Na6InSn2 (R-3m)
functional: r²SCAN
Sn 5p electron count per atom (filled states): 3.6
DOS-weighted average of E − EF over occupied Sn 5p states: -1.48 eV

Cs2PbSe2O8 (R-3m)
functional: GGA-PBEsol
ΔEf: -1.26 eV per atom

ZnGa3ON3 (P1)
functional: r2SCAN shifted to the HSE06 gap
refractive index in the long-wavelength limit: 2.19
electronic dielectric constant: 4.81
n(589 nm): 2.29
optical birefringence (λ → ∞): 0.031
birefringence at a wavelength of 589 nm: 0.074
optical absorption edge at 1 μm⁻¹ (direct transitions only): 1.91 eV

Nb8Mn(100) surface (I4/mmm), film 14.5 angstroms in thickness
functional: HSE
electron work function: 3.73 eV